First-principles data

At the SCAN+rVV10 level, tetragonal LaCo₂Ga₂B in P4/mmm shows a net moment m per formula unit of 1.73 μ_B. According to PBEsol, tetragonal MnFe₆Pt₂Pd in P4mm (remark: another spin order may be lower) has a net moment m per formula unit of 16.58 μ_B. At the r2SCAN level, tetragonal AgIn₃As₂S₂ in P4̄m2 shows a net moment m per formula unit of 0.00 μ_B. At the r2SCAN level, hexagonal ScCo₂C in P6₂22 shows a net moment m per formula unit of 0.4 μ_B. According to r²SCAN+rVV10, trigonal AgScTe₂ in P3m1 has a net moment m per formula unit of 0.00 μ_B. At the r²SCAN-L level, cubic CrFe₂Al in F4̄3m shows a net moment m per formula unit of 6.91 μ_B. According to r²SCAN+rVV10, monoclinic BiHg₂O(BO₃) in Cm has a net moment m per formula unit of 0.00 μ_B. At the HSE06 level, zinc-blende magnesium telluride shows a net moment m per formula unit of 0.00 μ_B.